KTm2Cu3Se5 (Cmcm) / r²SCAN / electron effective mass 0.50 m_e
tetragonal Na2ZnSiTe4 (No. 82) / r²SCAN / electron effective mass 1.31 m_e